DFT results

[DFT (LDA)] NaSc2BiO6 (R3, rhombohedral), Ca_Na center, 1 out of 4 (remark: doubtful): net spin moment of the cell = 0.481 μB, largest spin moment on one atom = 0.045 μB